Al4SnO8 [C2/m] / r2SCAN / cell volume (52 atoms): 538.7 Å³
Ca2C2At [C2/c] / r2SCAN / cell volume (Z = 4): 468.2 Å³ / volume per atom: 23.41 Å³
CsY2TlS4 [P-6m2] / WC / conventional cell volume (8 atoms): 210.8 Å³
β-K2SO4-type Tl2SeO4 / MS2 (remark: it relaxed far from the starting structure) / unit cell volume (Z = 4): 525.3 Å³ / volume per atom: 18.76 Å³